Calculated properties

crystal & space group & functional & result \\
\hline
Ti$_{2}$Ga$_{2}$Al & Cmc2$_{1}$ & r2SCAN meta-GGA & colour CIELAB (L*) 76; colour CIELAB (a*) 0.00; colour CIELAB (b*) 3; colour CIELAB (C*) 3 \\
Fe$_{3}$Ge$_{2}$Si & P6/mmm & r2SCAN meta-GGA & net moment 0.0 μB/atom \\
NaHf$_{2}$Te$_{4}$ & P2/m & r²SCAN+rVV10 & volume 30 Å³/atom \\
PdAu2Te6 & P-31m & r²SCAN+rVV10 & electrons per atom (filled shells, Te 5p) 4.1; band centre from the Fermi level (filled shells, Te 5p) -3.50 eV \\